{"compound": "BaNiSn2Ge (101) surface", "space_group": "I4mm", "system": "Sn-terminated, with Ge beneath", "method": "r²SCAN", "work function [eV]": 4.5}
{"compound": "BiZn7O3F13", "space_group": "P-1", "system": "(4-10) surface", "method": "r2SCAN+rVV10", "remark": "about 0.6 eV less on a face of like energy", "surface semilocal electron affinity [eV]": 7.08, "surface semilocal ionisation energy [eV]": 8.17}
{"compound": "Hf2GaSb3", "space_group": "P-4m2", "method": "rev-vdW-DF2", "net moment [μB per atom]": 0.0}
{"compound": "MgPtTeO6 (10-10) surface", "space_group": "P321", "method": "r²SCAN", "surface energy [J/m²]": 1.7}
{"compound": "MoPt4", "space_group": "I4/m", "system": "+1% biaxial strain in the (001) plane", "method": "WC", "density of states within about 0.2 eV of the Fermi level [states/eV per atom]": 0.929}
{"compound": "Ti3CoIr2Ga2Al", "space_group": "Amm2", "method": "r²SCAN", "states at Fermi level with spin-orbit coupling [per eV per atom]": 0.32}
{"compound": "Pt2SnS6", "space_group": "C2/m", "system": "Sb atom occupying a Sn lattice site (Sb_Sn)", "method": "r2SCAN+rVV10 with HSE06 band edges", "transition level above valence band (+1/0) [eV]": 1.38, "transition level below conduction band (+1/0) [eV]": 0.55, "transition level above valence band (0/-1) [eV]": 1.79, "transition level below conduction band (0/-1) [eV]": 0.14}
{"compound": "SrHfO3", "space_group": "R-3", "method": "r²SCAN", "elastic constant (C15) [GPa]": 15.9}
{"compound": "PtSnTe (100) surface", "space_group": "Pca2_1", "system": "SnTe-terminated, with 2 Pt beneath", "method": "r²SCAN", "tensile surface stress averaged over directions [N/m]": -0.7}
{"compound": "BiMn2PtO8", "space_group": "Cmmm", "method": "HSE", "calculated gap of one spin [eV]": 1.64}
{"compound": "AgMgGaTe3", "space_group": "Cc", "method": "r2SCAN+rVV10", "binding energy of a hydrogen-like donor [meV]": 20.2, "orbital radius of a hydrogen-like donor [Å]": 35.9, "static permittivity that screens a point charge": 9.9}
{"compound": "Y2TiInN", "space_group": "P4/mmm", "method": "GGA-PBEsol", "bulk modulus [GPa]": 105}